Crystal  Symmetry  System  Method  Index of refraction at 589 nm (excitons included)  experiment
anatase-type SnO2  I41/amd  -  HSE06+BSE  2.000  SnO2 (rutile, P42/mnm): refractive index 2.006
Ba2SrZr3O9  P3m1  using the Ba2SrTi3O9 cell parameters  HSE06+BSE  2.135  -
magnesium metastannate  R-3c  -  G0W0+BSE  2.038  -
LuTlSSe  P-6m2  -  HSE06+BSE  3.196  -
MgCd2WN4  I-42m  -  G0W0+BSE  2.779  -
CsNaK2I4  P2/m  -  HSE06+BSE  1.970  -